{"compound": "Ba3(BO3)As", "space_group": "P63/mmc", "system": "N on O's site", "method": "DD-RSH-CAM", "remark": "further charges may be stable", "transition level ε(0/-1) measured from the VBM [eV]": 0.85, "transition level ε(0/-1) measured down from the CBM [eV]": 2.02}
{"compound": "MgPb3Sn2Te6 (magnesium lead tin telluride)", "space_group": "No. 12", "method": "DFT-LDA", "hole effective mass (harmonic mean over directions) [m₀]": 0.111}